Calculated properties

crystal; space group; functional; remark; result
Au3Cu5Co2Fe2; Cm; DFT (r2SCAN); another spin order may be lower; net magnetic moment 9.95 μB per formula unit
La4AsP3; Pm-3m; r2SCAN+rVV10; -; magnetic moment per formula unit 0.00 μB
NaOsF6; C2; BLYP; another spin order may be lower; magnetic moment 3.00 μB per formula unit
Lu3RbCs2O6; Cmcm; hybrid DFT (HSE06); -; net moment per formula unit 0.00 μB
VTi3Ge2C2; P3m1; DFT (r2SCAN); -; total magnetic moment 0.46 μB/formula unit
Na2CoCrF7; C2/m; DFT (r2SCAN); another spin order may be lower; net moment per formula unit 3.00 μB
Co2Sr2P2N; C2/m; DFT (r2SCAN); -; total spin moment 0.00 μB/formula unit
Sn2Sc2Ba; I4/mmm; DFT (r2SCAN); -; magnetic moment 0.00 μB per formula unit
InBaLiP2; P21/c; DFT-PBE; -; net moment 0.00 μB/formula unit
RuLi3Na2O4; C2; DFT (r2SCAN); another spin order may be lower; net magnetic moment 3.0 μB per formula unit
Cu2EuLiAs2; P-3m1; DFT (r2SCAN); -; total spin moment per formula unit 0.00 μB
FeNb2S4; P-3m1; r2SCAN+rVV10; -; total magnetic moment 0.00 μB/formula unit
GaIrS3; Cmc21; r2SCAN+rVV10; -; total spin moment per formula unit 0.00 μB
MnMgN2; Pnma; DFT (r2SCAN); -; magnetic moment per formula unit 0.00 μB
barium lithium fluoride (LiBaF3); Pm-3m; r2SCAN+rVV10; -; magnetic moment 0.00 μB/formula unit
CrCaF6; R-3; DFT (r2SCAN); -; net magnetisation 2.0 μB per formula unit
MnNaF4; P2/c; r2SCAN+U+rVV10; the magnetic order is undecided; total magnetic moment per formula unit 4.00 μB
AlGaCa2O5; Ima2; DFT (r2SCAN); -; total spin moment 0.00 μB per formula unit
Cr2BiAuO6; R3; DFT (r2SCAN); another spin order may be lower; total magnetic moment 4.0 μB/formula unit
Ni4Pt; I4/m; WC; -; net magnetic moment 2.87 μB/formula unit
Ba2(SO4)2·H2O; P21; DFT (r2SCAN); -; magnetic moment per formula unit 0.00 μB
CuMn2Ca2O5; Cmmm; DFT (r2SCAN); -; magnetic moment 0.00 μB/formula unit
Ca2RhZnO6; C2/m; DFT (LDA); other calculations of this phase find no net moment; total spin moment per formula unit 2.04 μB
GaCoNi2; F-43m; DFT (LDA); another spin order may be lower; total spin moment per formula unit 1.51 μB
CoCuKF6; P4/nmm; r2SCAN+U; -; magnetic moment per formula unit 0.00 μB
Bi2Mg4K2TeSe; P21; r2SCAN+rVV10; -; net magnetic moment 0.00 μB/formula unit
Zn2Mg2SiN4; Cmcm; DFT (r2SCAN); -; net magnetic moment 0.00 μB per formula unit
Au6Sc2Y; Immm; DFT (r2SCAN); -; total spin moment 0.00 μB per formula unit
EuPd3B; Pm-3m; DFT-PBEsol; other calculations of this phase find no net moment; total magnetic moment 6.67 μB/formula unit
GaInS2; P-1; DFT (r2SCAN); -; net magnetisation 0.00 μB per formula unit
Cu2EuNaF8; I422; DFT (r2SCAN); -; total magnetic moment 8.00 μB/formula unit
cupric sulfide (CuS); Pmmn; DFT-PBE; -; magnetic moment 0.00 μB per formula unit